Task: estimate the HSE06 result for ScAsS (No. 62).
Answer: theoretical min. direct gap 0.74 eV

Q: What does HSE06 give for V3O4 (I41/amd)?
A: The theoretical min. direct gap is 1.44 eV, the mass per unit volume is 4.83 g cm⁻³ and the formation energy with respect to competing phases is 4 meV per atom.

Q: What does HSE06 give for Ag$_2$(NO$_3$)Br (No. 62)?
A: The theoretical min. direct gap is 3.44 eV and the theoretical band gap with SOC is 3.10 eV.

Task: estimate the HSE06 result for CsSBr$_2$ (No. 5).
Answer: theoretical min. direct gap 2.91 eV and theoretical band gap with SOC 2.86 eV